Crystal & Space group & Theory & Result \\
\hline
NaAuSe & Pnma & r2SCAN+rVV10 & unit cell volume 286.6 Å³; number of atoms in the cell 12; volume per atom 23.88 Å³ \\
SbN9 & R-3 & HSE06+D3(BJ) & unit-cell volume (hexagonal axes, Z = 6) 870.1 Å³ \\